Computed values

monoclinic AuAg2Sb4 (No. 12), +1% (001) biaxial strain
functional: r2SCAN
lattice constant a: 7.890 Å
lattice constant b: 4.603 Å
lattice constant c: 9.981 Å
density: 8.506 g/cm³
mean distance to the nearest neighbour: 2.846 Å
shortest distance from Au to its first shell of neighbours: 2.793 Å

ThSi2-type YSi2 (No. 141), Gd_Y center, sublattice concentration 1/10
functional: PBEsol
lattice constant a: 3.926 Å
lattice constant c: 14.56 Å
mean distance from the doped site to its 12 nearest neighbours: 3.062 Å
change in volume per atom: 0.076 %

monoclinic AlCoTi2 (No. 8)
functional: PBEsol
lattice constant a: 4.931 Å
lattice constant b: 2.846 Å
lattice constant c: 8.466 Å